DFT results

Crystal; Space group; Theory; Unit cell volume [Å³]; Number of formula units Z
SnSiO4; Cmmm, #65; rigid-ion Morse (force field); 121.0; 2